Compound  Space group  Method  Result
monoclinic Sr2Hf2Ta2O11  P21/c  HSE06 hybrid DFT  unit-cell volume 860.9 Å³; number of formula units Z 4
hexagonal Ti6InGa  P-6m2  DFT (PBEsol)  volume of the conventional unit cell 133.0 Å³; number of formula units Z 1
Ba9Te2Se  C2/m  PET-OMAD-S (machine-learned potential)  cell volume 1292 Å³; number of formula units Z 2
trigonal Al3PAs2  P3m1  GFN1-xTB (tight binding)  unit cell volume 129.1 Å³; number of formula units Z 1
orthorhombic Y2Sc2In3N7  Imm2  r2SCAN meta-GGA  unit-cell volume 360.8 Å³; number of atoms in the cell 28
B2 ScZn  Pm-3m  r2SCAN meta-GGA  volume of the unit cell 36.94 Å³; number of formula units Z 1; volume per atom 18.47 Å³
hexagonal Hg  P6/mmm  r2SCAN meta-GGA  cell volume V (3 atoms) 81.18 Å³
rhombohedral ordered In1.5Ga0.5Se3  R3  DFT-LDA  conventional cell volume (hexagonal axes) 718.4 Å³; number of atoms in the cell 30
tetragonal YPt2Pd  P4/mmm  N12  unit cell volume (Z = 1) 67.73 Å³
tetragonal Sc4HfRh5  P4/mmm  r2SCAN meta-GGA  conventional cell volume 167.5 Å³; number of formula units Z 1
LaOs4B4  P42/n  r2SCAN+rVV10  unit-cell volume 231.1 Å³; number of formula units Z 2
monoclinic ordered Mo0.5W0.5S2  C2/m  PBE+D3(BJ)  unit cell volume 416.3 Å³; number of atoms in the cell 24